Compound; Symmetry; Theory; Unit cell volume (hexagonal axes) [Å³]; Number of formula units Z
AuRhO2; R-3m, #166; DFT-PBEsol; 149.4; 3